First-principles data

Task: estimate the PBE result for the cesium gallium niobium bromide Cs$_4$GaNbBr$_{12}$ in R$\bar{3}$m, No. 166.
Answer: unit-cell volume (hexagonal axes) 2122 Å³ and number of atoms in the cell 54